First-principles data

| Formula | Space group | Functional | Remark | Result |
|---|---|---|---|---|
| Bi2LuS4Cl | #12 | r2SCAN+rVV10 | - | cell volume V (16 atoms) 378.1 Å³; volume per atom 23.63 Å³ |
| Nd3Lu4Mg13 | P4/mmm | r2SCAN | - | unit cell volume (20 atoms) 511.6 Å³ |
| MnCrVO6 | P21 | r2SCAN+U | - | unit cell volume (18 atoms) 174.2 Å³; volume per atom 9.680 Å³ |
| Au3Ag5 | #65 | r2SCAN | - | unit cell volume (Z = 2) 277.8 Å³ |
| Rb2KWS4 | I-42m | PBEsol | - | cell volume V (16 atoms) 477.1 Å³ |
| ZnSc6Te2 | #62 | r2SCAN | - | conventional cell volume 836.6 Å³; number of formula units Z 4 |
| Pd2CoTi3 | #123 | EAM (force field) | - | unit-cell volume 94.78 Å³; number of formula units Z 1 |
| Zr2SnC MAX phase | P63/mmc | HSEsol | - | conventional cell volume 139.8 Å³; number of formula units Z 2 |
| RhMnHf2 | #123 | r2SCAN-L | - | unit cell volume 65.49 Å³; number of atoms in the cell 4 |
| Pt3Mo | #47 | r2SCAN | - | cell volume V (Z = 1) 60.73 Å³; volume per atom 15.18 Å³ |
| Al2CuCo | #26 | r2SCAN+rVV10 | - | unit cell volume (8 atoms) 97.95 Å³ |
| diindium pentatelluride | #12 | HSE06+D3 | - | volume of the unit cell (14 atoms) 495.6 Å³; volume per atom 35.40 Å³ |
| In31Bi29O | Cm | r2SCAN+rVV10 | - | volume of the conventional unit cell (122 atoms) 3671 Å³; volume per atom 30.09 Å³ |
| Au4Ag5 | I4/mmm | r2SCAN | - | unit-cell volume 313.4 Å³; number of formula units Z 2; volume per atom 17.41 Å³ |
| Al2Sc2ZnMgO8 | #44 | PBEsol | - | volume of the unit cell (28 atoms) 298.8 Å³ |
| ordered PbS0.5Se0.5 | #156 | PBEsol | - | volume of the unit cell (4 atoms) 132.8 Å³ |
| Ni15Mn2La2 | #166 | r2SCAN | - | unit-cell volume (hexagonal axes, 57 atoms) 745.6 Å³ |
| HgAs2O6 | #162 | LDA | - | unit-cell volume (9 atoms) 102.9 Å³; volume per atom 11.43 Å³ |
| HgBaGeTe4 | #40 | HSEsol | - | cell volume V 1002 Å³; number of atoms in the cell 28 |
| CaPdO3 | P63mc | HSE06 | - | conventional cell volume (10 atoms) 136.8 Å³ |
| silver thiophosphate | #121 | BEEF-vdW | - | volume of the unit cell 366.7 Å³; number of formula units Z 2; volume per atom 22.92 Å³ |
| Hg3STe2 | #44 | PET-OMAD-S (machine-learned potential) | - | volume of the unit cell (12 atoms) 375.3 Å³; volume per atom 31.27 Å³ |
| IrMnTe | #216 | MACE-MPA-0 (machine-learned potential) | - | volume of the conventional unit cell 231.0 Å³; number of formula units Z 4; volume per atom 19.25 Å³ |
| Mn4Co2GaSi | P-4m2 | PBEsol | doubtful | unit cell volume 87.87 Å³; number of formula units Z 1 |
| GaMn2 | #139 | r2SCAN | - | unit cell volume (Z = 2) 87.12 Å³; volume per atom 14.52 Å³ |
| Mo3Ta4 | #191 | HSE12s+SOC | - | cell volume 121.1 Å³; number of atoms in the cell 7 |
| Al4Ga6AsN3P6 | #5 | PBEsol | - | volume of the unit cell (Z = 2) 684.2 Å³ |
| Ca4La4IrRu | I4/mmm | r2SCAN | - | volume of the conventional unit cell 731.8 Å³; number of formula units Z 2; volume per atom 36.59 Å³ |
| Ca2Mg2As2O | C2/m | r2SCAN | - | cell volume (14 atoms) 281.3 Å³ |
| La2ScGaO6 | P4/mmm | SevenNet-l3i5 (machine-learned potential) | - | unit cell volume (Z = 1) 127.5 Å³ |
| C18H14F2N2Si | #2 | r2SCAN+rVV10 | - | volume of the conventional unit cell 740.7 Å³; number of atoms in the cell 74; volume per atom 10.01 Å³ |
| Au2Mn3MgTe12 | #6 | r2SCAN | - | cell volume 526.5 Å³; number of formula units Z 1; volume per atom 29.25 Å³ |